Simulation summary

Crystal, Space group, System, Method, Remark, Result
LaCu2GaGe, P4/nmm, "Al substituting for Ga, 12.5% Al", r2SCAN, -, DOS within ~0.4 eV of E_F 0.387 states/eV per atom
NbAu5, P2/m, -, OFR2, -, DOS within ~0.4 eV of E_F 0.756 states/eV per atom
Y8Sn5Bi, "I-4, No. 82", "neutral antisite Y on the Sn sublattice (site 2 of 2), 28-atom simulation cell", SCAN, -, DOS within ~0.4 eV of E_F 0.729 states/eV per atom
W2N, P63/mmc, "neutral Xe interstitial, 24-atom cell", PBEsol, -, DOS within ~0.4 eV of E_F 0.394 states/eV per atom
Fe3CuBi2Sb2Te4, P1, 2 + 2 superlattice, r2SCAN, not the ground state, DOS within ~0.4 eV of E_F 0.440 states/eV per atom; spin polarization P close to the Fermi level -69.40 %; maximum local spin moment 2.958 μ_B
Nb8Sn3AuC4, "Imm2, No. 44", at a pressure of 1.5 GPa, PBEsol, -, DOS within ~0.4 eV of E_F 0.495 states/eV per atom
Zr5Sn3N, "P63/mcm, No. 193", "neutral Zr interstitial, 36-atom simulation cell", PBEsol, -, DOS within ~0.4 eV of E_F 0.531 states/eV per atom
FeZn3O4, "Amm2, No. 38", parallel spin alignment, LDA, -, DOS within ~0.4 eV of E_F 0.374 states/eV per atom; spin polarization P close to the Fermi level -92.41 %; maximum local spin moment 3.543 μ_B